Simulation summary

compound & symmetry & method & elastic constant (C46) [GPa] \\
\hline
Ti$_2$PdIn & P2$_1$/m, no. 11 & r2SCAN & -4.1 \\